| Crystal | Space group | System | Theory | Result |
|---|---|---|---|---|
| MgHf2CoIr2Al2 | P-4m2 | - | r2SCAN + SOC | orbital moments (spins along c, Co) 0.048 μB |
| Ca2Al2O5 | Fmmm | conduction-band electrons | HSE06 + SOC | Seebeck coefficient at 900 K (doping 1e+18 per cm³) -539 μV/K; Seebeck coefficient at 900 K (doping 1e+19 per cm³) -343 μV/K; Seebeck coefficient at 900 K (doping 1e+20 per cm³) -160 μV/K |